According to r²SCAN with HSE06 band edges, S on N's site in Zn4P6N12S [I-43m] (in equilibrium with the phases into which the crystal would decompose) has a ΔEf(q = +1) with the Fermi energy at the VBM of 0.11 eV, a ΔEf(q = 0) with the Fermi energy at the VBM of 4.82 eV and a ΔEf(q = -1) with the Fermi energy at the VBM of 8.45 eV. At the HSE06 level, tetragonal ordered Cs0.5Rb0.5MgAs [P4mm] (with the lattice vectors of CsRbMg2P2) shows a theoretical energy band gap of 2.1 eV.